Task: estimate the HSE06 result for Rb2Li14Hf3O14 (space group Immm).
Answer: calculated direct band gap 6.41 eV, calculated band gap with SOC 6.35 eV and calculated direct gap E_g,dir with spin-orbit coupling included 6.40 eV